When ReMoS2Se2 (No. 156) is calculated with DFT (LDA), the cell volume V (Z = 1) is 107.0 Å³.